{"compound": "Co4Ge5", "space_group": "P21/m, monoclinic", "method": "r2SCAN meta-GGA", "intraband plasma frequency [eV]": 2.76, "Fermi-surface rms average of vF [×10⁵ m/s]": 4.26, "electrical resistivity times electron MFP [×10⁻¹⁶ Ω m²]": 28.1, "minimum plasma frequency [eV]": 1.45, "max. plasma freq. [eV]": 3.93, "ρλ along the most favorable axis [×10⁻¹⁶ Ω m²]": 14.1}
{"compound": "Mg8RhAu2", "space_group": "C2/m, monoclinic", "method": "r2SCAN meta-GGA", "intraband plasma frequency [eV]": 5.66, "Fermi-surface rms average of vF [×10⁵ m/s]": 8.04, "electrical resistivity times electron MFP [×10⁻¹⁶ Ω m²]": 13.1, "minimum plasma frequency [eV]": 4.76, "max. plasma freq. [eV]": 6.16, "ρλ along the most favorable axis [×10⁻¹⁶ Ω m²]": 11.2}
{"compound": "La6Mg2CoRu", "space_group": "Fm-3m, cubic", "method": "r2SCAN meta-GGA", "intraband plasma frequency [eV]": 3.56, "Fermi-surface rms average of vF [×10⁵ m/s]": 3.75, "electrical resistivity times electron MFP [×10⁻¹⁶ Ω m²]": 15.7}
{"compound": "Ni2CuGe4", "space_group": "R-3m, rhombohedral", "method": "r2SCAN meta-GGA", "intraband plasma frequency [eV]": 6.01, "Fermi-surface rms average of vF [×10⁵ m/s]": 7.59, "electrical resistivity times electron MFP [×10⁻¹⁶ Ω m²]": 11.1, "minimum plasma frequency [eV]": 4.37, "max. plasma freq. [eV]": 6.69, "ρλ along the most favorable axis [×10⁻¹⁶ Ω m²]": 8.97}
{"compound": "Mg7Pd2Ag", "space_group": "P3m1, trigonal", "method": "r2SCAN meta-GGA", "intraband plasma frequency [eV]": 6.15, "Fermi-surface rms average of vF [×10⁵ m/s]": 8.79, "electrical resistivity times electron MFP [×10⁻¹⁶ Ω m²]": 12.1, "minimum plasma frequency [eV]": 5.54, "max. plasma freq. [eV]": 6.43, "ρλ along the most favorable axis [×10⁻¹⁶ Ω m²]": 11.3}
{"compound": "Pd3PtIn2", "space_group": "Cmmm, orthorhombic", "method": "r2SCAN meta-GGA", "intraband plasma frequency [eV]": 4.80, "Fermi-surface rms average of vF [×10⁵ m/s]": 6.90, "electrical resistivity times electron MFP [×10⁻¹⁶ Ω m²]": 15.5, "minimum plasma frequency [eV]": 4.15, "max. plasma freq. [eV]": 5.70, "ρλ along the most favorable axis [×10⁻¹⁶ Ω m²]": 11.7}
{"compound": "BaMg6Zn2", "space_group": "P4/mmm, tetragonal", "method": "r2SCAN meta-GGA", "intraband plasma frequency [eV]": 5.42, "Fermi-surface rms average of vF [×10⁵ m/s]": 7.58, "electrical resistivity times electron MFP [×10⁻¹⁶ Ω m²]": 13.3, "minimum plasma frequency [eV]": 4.68, "max. plasma freq. [eV]": 5.75, "ρλ along the most favorable axis [×10⁻¹⁶ Ω m²]": 11.5}
{"compound": "Ti2W3Si4", "space_group": "P21/c", "method": "r2SCAN meta-GGA", "intraband plasma frequency [eV]": 3.25, "Fermi-surface rms average of vF [×10⁵ m/s]": 3.18, "electrical resistivity times electron MFP [×10⁻¹⁶ Ω m²]": 15.8, "minimum plasma frequency [eV]": 3.12, "max. plasma freq. [eV]": 3.46, "ρλ along the most favorable axis [×10⁻¹⁶ Ω m²]": 14.6}
{"compound": "Cr2IrB2", "space_group": "Pnnm, orthorhombic", "method": "r2SCAN meta-GGA", "intraband plasma frequency [eV]": 2.26, "Fermi-surface rms average of vF [×10⁵ m/s]": 2.07, "electrical resistivity times electron MFP [×10⁻¹⁶ Ω m²]": 24.3, "minimum plasma frequency [eV]": 1.42, "max. plasma freq. [eV]": 3.33, "ρλ along the most favorable axis [×10⁻¹⁶ Ω m²]": 14.3}
{"compound": "Zr4Cu3Au", "space_group": "Pmm2, orthorhombic", "method": "r2SCAN meta-GGA", "intraband plasma frequency [eV]": 2.87, "Fermi-surface rms average of vF [×10⁵ m/s]": 2.52, "electrical resistivity times electron MFP [×10⁻¹⁶ Ω m²]": 16.3, "minimum plasma frequency [eV]": 2.52, "max. plasma freq. [eV]": 3.06, "ρλ along the most favorable axis [×10⁻¹⁶ Ω m²]": 13.3}
{"compound": "La8Ir3Te4S", "space_group": "R-3m", "method": "r2SCAN+rVV10", "intraband plasma frequency [eV]": 2.36, "Fermi-surface rms average of vF [×10⁵ m/s]": 2.99, "electrical resistivity times electron MFP [×10⁻¹⁶ Ω m²]": 29.0, "minimum plasma frequency [eV]": 2.06, "max. plasma freq. [eV]": 2.86, "ρλ along the most favorable axis [×10⁻¹⁶ Ω m²]": 21.7}
{"compound": "ZrTi2B6", "space_group": "P6/mmm, hexagonal", "method": "r2SCAN meta-GGA", "intraband plasma frequency [eV]": 3.87, "Fermi-surface rms average of vF [×10⁵ m/s]": 6.90, "electrical resistivity times electron MFP [×10⁻¹⁶ Ω m²]": 23.5, "minimum plasma frequency [eV]": 3.74, "max. plasma freq. [eV]": 3.94, "ρλ along the most favorable axis [×10⁻¹⁶ Ω m²]": 22.4}
{"compound": "CaLaNi2Ge4", "space_group": "Amm2, orthorhombic", "method": "r2SCAN meta-GGA", "intraband plasma frequency [eV]": 4.43, "Fermi-surface rms average of vF [×10⁵ m/s]": 5.96, "electrical resistivity times electron MFP [×10⁻¹⁶ Ω m²]": 15.3, "minimum plasma frequency [eV]": 3.21, "max. plasma freq. [eV]": 5.13, "ρλ along the most favorable axis [×10⁻¹⁶ Ω m²]": 11.2}
{"compound": "TaIrPd", "space_group": "Cmcm, orthorhombic", "method": "r2SCAN meta-GGA", "intraband plasma frequency [eV]": 3.70, "Fermi-surface rms average of vF [×10⁵ m/s]": 5.11, "electrical resistivity times electron MFP [×10⁻¹⁶ Ω m²]": 18.7, "minimum plasma frequency [eV]": 2.59, "max. plasma freq. [eV]": 4.58, "ρλ along the most favorable axis [×10⁻¹⁶ Ω m²]": 12.3}
{"compound": "LuPt2Be", "space_group": "Cmcm", "method": "r2SCAN meta-GGA", "intraband plasma frequency [eV]": 4.12, "Fermi-surface rms average of vF [×10⁵ m/s]": 6.09, "electrical resistivity times electron MFP [×10⁻¹⁶ Ω m²]": 18.9, "minimum plasma frequency [eV]": 3.73, "max. plasma freq. [eV]": 4.62, "ρλ along the most favorable axis [×10⁻¹⁶ Ω m²]": 14.7}
{"compound": "NaBaRh4P4", "space_group": "Cmmm, orthorhombic", "method": "r2SCAN meta-GGA", "intraband plasma frequency [eV]": 3.33, "Fermi-surface rms average of vF [×10⁵ m/s]": 5.00, "electrical resistivity times electron MFP [×10⁻¹⁶ Ω m²]": 23.5, "minimum plasma frequency [eV]": 2.89, "max. plasma freq. [eV]": 3.69, "ρλ along the most favorable axis [×10⁻¹⁶ Ω m²]": 19.1}
{"compound": "ScGeTe", "space_group": "P4/nmm, tetragonal", "method": "r2SCAN meta-GGA", "intraband plasma frequency [eV]": 5.33, "Fermi-surface rms average of vF [×10⁵ m/s]": 7.15, "electrical resistivity times electron MFP [×10⁻¹⁶ Ω m²]": 13.3, "minimum plasma frequency [eV]": 3.54, "max. plasma freq. [eV]": 6.02, "ρλ along the most favorable axis [×10⁻¹⁶ Ω m²]": 10.9}
{"compound": "Y3ScAg2", "space_group": "P4/mmm, tetragonal", "method": "r2SCAN meta-GGA", "intraband plasma frequency [eV]": 2.98, "Fermi-surface rms average of vF [×10⁵ m/s]": 3.38, "electrical resistivity times electron MFP [×10⁻¹⁶ Ω m²]": 21.0, "minimum plasma frequency [eV]": 1.33, "max. plasma freq. [eV]": 3.53, "ρλ along the most favorable axis [×10⁻¹⁶ Ω m²]": 15.2}
{"compound": "K2ScPaTe4", "space_group": "P2/m, monoclinic", "method": "r2SCAN+rVV10", "intraband plasma frequency [eV]": 0.93, "Fermi-surface rms average of vF [×10⁵ m/s]": 1.96, "electrical resistivity times electron MFP [×10⁻¹⁶ Ω m²]": 116, "minimum plasma frequency [eV]": 0.14, "max. plasma freq. [eV]": 1.37, "ρλ along the most favorable axis [×10⁻¹⁶ Ω m²]": 59.6}
{"compound": "Sc3SiSe2", "space_group": "Immm, orthorhombic", "method": "r2SCAN meta-GGA", "intraband plasma frequency [eV]": 3.82, "Fermi-surface rms average of vF [×10⁵ m/s]": 5.99, "electrical resistivity times electron MFP [×10⁻¹⁶ Ω m²]": 20.7, "minimum plasma frequency [eV]": 3.54, "max. plasma freq. [eV]": 4.26, "ρλ along the most favorable axis [×10⁻¹⁶ Ω m²]": 17.9}
{"compound": "Pt2MnAl", "space_group": "P4/mmm", "method": "r2SCAN meta-GGA", "intraband plasma frequency [eV]": 4.81, "Fermi-surface rms average of vF [×10⁵ m/s]": 8.52, "electrical resistivity times electron MFP [×10⁻¹⁶ Ω m²]": 18.9, "minimum plasma frequency [eV]": 3.17, "max. plasma freq. [eV]": 7.01, "ρλ along the most favorable axis [×10⁻¹⁶ Ω m²]": 9.32}
{"compound": "TiIr3Al2", "space_group": "P4/mmm, tetragonal", "method": "r2SCAN meta-GGA", "intraband plasma frequency [eV]": 5.39, "Fermi-surface rms average of vF [×10⁵ m/s]": 7.26, "electrical resistivity times electron MFP [×10⁻¹⁶ Ω m²]": 13.7, "minimum plasma frequency [eV]": 5.19, "max. plasma freq. [eV]": 5.78, "ρλ along the most favorable axis [×10⁻¹⁶ Ω m²]": 12.2}
{"compound": "SrPdAg4", "space_group": "P-6m2, hexagonal", "method": "r2SCAN meta-GGA", "intraband plasma frequency [eV]": 5.57, "Fermi-surface rms average of vF [×10⁵ m/s]": 9.10, "electrical resistivity times electron MFP [×10⁻¹⁶ Ω m²]": 15.3, "minimum plasma frequency [eV]": 5.46, "max. plasma freq. [eV]": 5.80, "ρλ along the most favorable axis [×10⁻¹⁶ Ω m²]": 13.5}
{"compound": "CaAgO2", "space_group": "Cmme, orthorhombic", "method": "r2SCAN meta-GGA", "intraband plasma frequency [eV]": 2.81, "Fermi-surface rms average of vF [×10⁵ m/s]": 4.65, "electrical resistivity times electron MFP [×10⁻¹⁶ Ω m²]": 31.1, "minimum plasma frequency [eV]": 1.23, "max. plasma freq. [eV]": 4.43, "ρλ along the most favorable axis [×10⁻¹⁶ Ω m²]": 13.2}